Simulation summary

Y$_{4}$HfIr$_{5}$ (P4/mmm) | r2SCAN | resistivity times mean free path along worst axis 25.9 ×10⁻¹⁶ Ω m²
LaCu2 on GaN(000-1) | r2SCAN | interface energy 0.25 J/m²
MnVO3 (P-1), transition: Néel | HSE06 fit to orders | Curie-Weiss temperature by the fit to orders in HSE06 -145 K [experimental value: Curie-Weiss temperature -430 K (MnVO3 I, triclinic distorted ilmenite, dc susceptibility)]
KPbCrF$_{6}$ (P-31c) | r2SCAN+U | magnetisation 0.24 T
CuBSeS (010) surface (Cc), outermost layer Se, subsurface Cu, from the bulk band edges | HSE06 | surface electron affinity 3.17 eV
CoNi3 (I4/mmm) | PBEsol+SOC | net moment 0.88 μB per atom [experimental value: Co0.25Ni0.75 (alloy, fcc, Fm-3m): saturation moment per atom 0.876 μB (298 K)]
Nb2Se9 (P-1), N on Se's site, site 2i at 0.08 0.84 0.17, in the growth that favours it most | r2SCAN+rVV10 with HSE06 band edges | formation energy with Fermi level in mid gap 2.78 eV
P21/m MoTe2(001) on Fm-3m Cs2PbCl6(111) | r2SCAN+rVV10 (remark: this method failed a lab check: work of separation) | work of separation 0.289 J/m²
Ca$_{2}$Ir$_{4}$GeSi$_{3}$ (P-4m2) | r2SCAN | electrons per atom (filled shells, Ir 5d) 8.2 | band centre from the Fermi level (filled shells, Ir 5d) -3.41 eV | electrons per atom (filled shells, Ge 4s) 1.4 | band centre from the Fermi level (filled shells, Ge 4s) -9.65 eV | electrons per atom (filled shells, Ge 4p) 2.9 | band centre from the Fermi level (filled shells, Ge 4p) -4.37 eV
WSi2N4 on BiTeI | HSE06 with r2SCAN's spin-orbit shift | calculated upper sheet's gap 2.73 eV
ScPSe$_{2}$S$_{2}$ (P-1), conduction-band electrons | HSE06 with spin–orbit coupling | Seebeck coefficient at 900 K (doping 1e+18 per cm³) -657 μV/K | Seebeck coefficient at 900 K (doping 1e+19 per cm³) -459 μV/K | Seebeck coefficient at 900 K (doping 1e+20 per cm³) -262 μV/K | Seebeck coefficient at 900 K (doping 1e+21 per cm³) -84 μV/K
Ca$_{3}$Ag$_{8}$ (C2/m) | r2SCAN | interband ε2 (3 eV) 2.6 | interband ε2 (5 eV) 4.4
Ca$_{3}$Ni$_{3}$Si$_{2}$ (Pnma) | PBEsol | resistivity at 300 K 50.0 μΩ cm
Ba$_{3}$Y$_{4}$O$_{9}$ (02-27) surface (R3) | r2SCAN | surface energy 1.02 J/m²
Mg$_{8}$PdCu$_{2}$ (C2/m) | r2SCAN | resistivity times mean free path along worst axis 14.9 ×10⁻¹⁶ Ω m²
In$_{2}$Nb$_{6}$VCl$_{18}$ (R-3) | r2SCAN+U | net moment 0.11 μB per atom
TaIr (P4/mmm), +0.5% uniaxial strain along [100] | PET-OMAD-S (machine-learned potential) | lowest optical phonon at the zone centre (negative if imaginary) 129.6 cm⁻¹
Ca$_{4}$AsSeSCl (I-4m2), +1% strain along [100], no Poisson relaxation | LDA | calculated smallest direct gap 1.309 eV
MoInOCl4 (C2) | optPBE-vdW | energy of formation -1.36 eV per atom
CaZr$_{2}$Ni$_{9}$ (R-3m) | r2SCAN with spin–orbit coupling | spin magnetisation 0.11 T
orthorhombic-I HfO2 (Pbca), O vacancy, site 8c at 0.0 0.02 0.74 | HSE06 (remark: further charges may be stable) | transition level above valence band (+2/+1) 3.90 eV | transition level below conduction band (+2/+1) 2.07 eV | transition level above valence band (+1/0) 3.94 eV | transition level below conduction band (+1/0) 2.03 eV | transition level above valence band (0/-1) 5.52 eV | transition level below conduction band (0/-1) 0.45 eV
YScInAl (110) surface (F-43m), t$_{film}$ = 12.5 Å | r2SCAN | work function 3.68 eV
Mo2CoB2 (Immm) | r2SCAN | net moment 0.00 μB per atom
Ca$_{7}$IrN$_{6}$ (Ibam) | r2SCAN | bulk modulus 91 GPa
SrMgIn2Al (I-4m2) | r2SCAN | absorption of a small sphere in water (400 to 700 nm) 12 μm²/μm³ | absorption of a small sphere in water (700 to 1350 nm) 5.2 μm²/μm³
C$_{13}$H$_{18}$N$_{2}$O$_{4}$S (P-1) | r2SCAN with spin–orbit coupling | valence spin splitting 0.00 meV | valence spin splitting coefficient α 0.00 eV Å | conduction spin splitting 0.00 meV | conduction spin splitting coefficient α 0.00 eV Å
BaAu$_{2}$AlGe (P4/nmm) | r2SCAN | nearest neighbours (Au–Al) 2.62 Å | nearest neighbours (Au–Ge) 2.69 Å | nearest neighbours (Ba–Ge) 3.45 Å
CsLi$_{2}$Sb (Fm-3m) | HSE06 | lowest optical phonon at the zone centre (negative if imaginary) 67.46 cm⁻¹
RbTiF5 (Imma) | r2SCAN shifted to the HSE06 gap | refractive index at 589 nm (along a) 1.44 | refractive index at 589 nm (along b) 1.53 | refractive index at 589 nm (along c) 1.53
stannite Cu2CdGeSe4 (I-42m) | DD-r2SCANH with spin-orbit coupling | calculated band gap 0.55 eV [experimental value: band gap 1.29 eV (stannite, 300 K, indirect)]
C$_{3}$H$_{9}$Cl$_{2}$CuNO$_{2}$ (P2$_{1}$/c) | r2SCAN+rVV10 | field gradient Vzz (N) -6.84 ×10²¹ V/m² | field gradient's asymmetry (N) 0.09 | quadrupole coupling size (N) 3.38 MHz | highest NQR line (N) 2.61 MHz | field gradient Vzz (Cu) -14.2 ×10²¹ V/m² | field gradient's asymmetry (Cu) 0.07
RbLiMg(BH$_{4}$)$_{4}$ (Aea2) | r2SCAN | energy above hull 0.0 meV/atom | cohesive energy 3.22 eV/atom | density 1.24 g/cm³